{"compound": "LaSmSiO5", "space_group": "C2/c, no. 15", "method": "r²SCAN+rVV10", "unit-cell volume [Å³]": 929.3, "number of formula units Z": 8, "volume per atom [Å³]": 14.52}
{"compound": "TiSi2-type titanium digermanide", "method": "MACE-MPA-0 (machine-learned potential)", "unit-cell volume (Z = 8) [Å³]": 385.1}
{"compound": "Li6WO6", "space_group": "R-3", "method": "DFT (PBE)", "unit-cell volume (hexagonal axes) [Å³]": 391.2, "number of formula units Z": 3}
{"compound": "MgCuTeF", "space_group": "P4/nmm, no. 129", "method": "r2SCAN meta-GGA", "unit-cell volume [Å³]": 133.5, "number of atoms in the cell": 8, "volume per atom [Å³]": 16.68}
{"compound": "carbon tetrafluoride (CF4)", "space_group": "C2/c, no. 15", "method": "HSE06+D3", "unit-cell volume [Å³]": 268.6, "number of atoms in the cell": 20, "volume per atom [Å³]": 13.43}
{"compound": "NiAu2O4", "space_group": "I41/a, no. 88", "method": "DFT (PBE)", "unit-cell volume (Z = 4) [Å³]": 343.2}
{"compound": "potassium fluoroformate (KCO2F)", "space_group": "Cm, no. 8", "method": "PBE0", "unit-cell volume (10 atoms) [Å³]": 162.5, "volume per atom [Å³]": 16.25}
{"compound": "TiNb3Al8", "space_group": "I4/mmm, no. 139", "method": "r2SCAN meta-GGA", "unit-cell volume [Å³]": 382.8, "number of atoms in the cell": 24}
{"compound": "NaLuO2", "space_group": "R-3m", "method": "r2SCAN meta-GGA", "unit-cell volume (hexagonal axes, Z = 3) [Å³]": 156.6, "volume per atom [Å³]": 13.05}
{"compound": "LiMoF4", "space_group": "Pbcn, no. 60", "method": "r²SCAN+U", "unit-cell volume (24 atoms) [Å³]": 275.3}
{"compound": "Ca3GeTe4", "space_group": "R3m, no. 160", "method": "r²SCAN+rVV10", "unit-cell volume (hexagonal axes, Z = 3) [Å³]": 755.8}
{"compound": "Zr3Ru3Si2Ge", "space_group": "P-62c, no. 190", "method": "r2SCAN meta-GGA", "unit-cell volume [Å³]": 289.0, "number of atoms in the cell": 18, "volume per atom [Å³]": 16.06}
{"compound": "NbIO6", "space_group": "P21, no. 4", "method": "r²SCAN+D4", "unit-cell volume [Å³]": 198.4, "number of atoms in the cell": 16}
{"compound": "TiPt3Ag2", "space_group": "Cmmm", "method": "PET-OMAD-S (machine-learned potential)", "unit-cell volume (12 atoms) [Å³]": 184.3, "volume per atom [Å³]": 15.36}
{"compound": "Cu", "space_group": "Fm-3m", "method": "PET-MAD-S 1.6 (machine-learned potential)", "unit-cell volume (4 atoms) [Å³]": 45.85, "volume per atom [Å³]": 11.46}
{"compound": "Zn4Te3S", "space_group": "Pmm2, no. 25", "method": "r²SCAN+rVV10", "unit-cell volume [Å³]": 205.6, "number of formula units Z": 1}
{"compound": "Li2Be2GeS", "space_group": "P4mm", "method": "SevenNet-0 (machine-learned potential)", "unit-cell volume [Å³]": 79.19, "number of formula units Z": 1}
{"compound": "YGa2Si2", "space_group": "P-3m1, no. 164", "method": "HSEsol+SOC", "unit-cell volume [Å³]": 98.07, "number of atoms in the cell": 5, "volume per atom [Å³]": 19.61}
{"compound": "PtCu", "space_group": "Pm-3m, no. 221", "method": "MEAM (force field)", "unit-cell volume (2 atoms) [Å³]": 25.71}
{"compound": "orthorhombic lanthanum tantalate", "method": "DFT (PBEsol)", "unit-cell volume (Z = 4) [Å³]": 324.2}
{"compound": "RbY2AgS4", "space_group": "P-6m2, no. 187", "method": "PBEsol+SOC", "unit-cell volume (8 atoms) [Å³]": 188.1, "volume per atom [Å³]": 23.51}
{"compound": "HfSeCl2", "space_group": "R3m", "method": "HSE06 hybrid DFT", "unit-cell volume (hexagonal axes, Z = 3) [Å³]": 242.1, "volume per atom [Å³]": 20.18}
{"compound": "MgBi2Te4", "space_group": "R-3m, no. 166", "method": "PET-MAD-S 1.6+D3(BJ) (machine-learned potential)", "unit-cell volume (hexagonal axes) [Å³]": 677.2, "number of formula units Z": 3}
{"compound": "IrTe5", "space_group": "C2/m", "method": "r²SCAN+rVV10", "unit-cell volume [Å³]": 338.4, "number of atoms in the cell": 12}
{"compound": "HfTiMoPt", "space_group": "I4/mmm, no. 139", "method": "r2SCAN meta-GGA", "unit-cell volume [Å³]": 269.7, "number of atoms in the cell": 16}
{"compound": "ordered In0.5Ga0.25Al0.25P", "space_group": "R3m, no. 160", "method": "DFT (PBEsol)", "unit-cell volume (hexagonal axes) [Å³]": 546.3, "number of atoms in the cell": 24, "volume per atom [Å³]": 22.76}
{"compound": "NaBiO2", "space_group": "Pm, no. 6", "method": "r²SCAN+rVV10", "unit-cell volume [Å³]": 60.16, "number of atoms in the cell": 4}
{"compound": "HfZrRu2As2", "space_group": "P-4m2, no. 115", "method": "PET-OMAD-S (machine-learned potential)", "unit-cell volume [Å³]": 109.7, "number of formula units Z": 1}
{"compound": "MgZrGa6", "space_group": "Cm", "method": "r2SCAN meta-GGA", "unit-cell volume (48 atoms) [Å³]": 827.8}
{"compound": "ZrZn5Ga", "space_group": "P4/mmm, no. 123", "method": "r²SCAN+SOC", "unit-cell volume (Z = 1) [Å³]": 119.2}
{"compound": "Pd5GaI2", "space_group": "I4/mmm", "method": "r2SCAN meta-GGA", "unit-cell volume (Z = 2) [Å³]": 341.4, "volume per atom [Å³]": 21.34}
{"compound": "MgY2Ni", "space_group": "Cmmm, no. 65", "method": "MACE-MPA-0 (machine-learned potential)", "unit-cell volume (8 atoms) [Å³]": 188.5}